Hf₄Ta₄MnFe₇ (P4̄3m) was studied in DFT-PBEsol, where its bulk modulus equals 214 GPa.
Within DFT (r2SCAN), Y₄Rh₇As₆ (Im3̄m) is found to have a bulk modulus of 148 GPa.
Within r2SCAN+rVV10, chalcopyrite ZnGeSb₂ is found to have a bulk modulus of 55 GPa.
Within DFT (r2SCAN), Sc₂OTe₂ (C2/m) is found to have a bulk modulus of 51 GPa.
Within r2SCAN+rVV10, Ba₂AgGaN (P2₁/m) is found to have a bulk modulus of 31 GPa.
Within MACE-MPA-0 (machine-learned potential), MnCoNi₃ (Cm) is found to have a bulk modulus of 168 GPa.
Sc₃NS₂ (P3̄m1) was studied in DFT (r2SCAN), where its bulk modulus equals 130 GPa.
Cu(BF₄)F (P4/n) was studied in DFT (r2SCAN), where its bulk modulus equals 50 GPa.
Within DFT (r2SCAN), La₂Y₉Sc (P4/mmm) is found to have a bulk modulus of 37 GPa.
ScHf₂TaC₄ (P2/m) was studied in DFT (r2SCAN), where its bulk modulus equals 247 GPa.
Ba₂CaCrO₆ (Fm3̄m) was studied in r2SCAN+U, where its bulk modulus equals 125 GPa.
Na₂Se₂ (P6₃/mmc) was studied in r2SCAN+rVV10, where its bulk modulus equals 26 GPa.